First-principles data

Task: estimate the PET-OMat-S (machine-learned potential) result for chalcopyrite ZnSnP2 (space group I-42d) (+3% uniaxial strain along [110]).
Answer: ΔE vs. the undeformed cell 6.199 meV/atom and applied uniaxial stress (σ > 0 for tension) 2.822 GPa

Q: What does r²SCAN+rVV10 give for monoclinic germanium arsenide?
A: The average Ge Bader charge is 0.31 e and the average As Bader charge is -0.31 e.

Task: estimate the r²SCAN+rVV10 result for Fr2Ni3Se4 (space group Fmmm).
Answer: average Bader volume per Fr atom 39.7 Å^3, average Bader volume per Ni atom 14.9 Å^3 and average Bader volume per Se atom 29.8 Å^3

Task: estimate the r²SCAN result for NiPt on an a-HfSiO<sub>4</sub> substrate (remark: a learned potential made the glass).
Answer: separated-electrode WF 4.92 eV and W<sub>sep</sub> (unrelaxed) 0.920 J m⁻²